## B1 In4 N3 Ti8 [No. 164]
r2SCAN results
ρλ product along the least favorable axis: 42.2 ×10⁻¹⁶ Ω m²

## CuCo2(PO4)2 [P21/c]
r²SCAN+U results
heat of formation: -1.93 eV per atom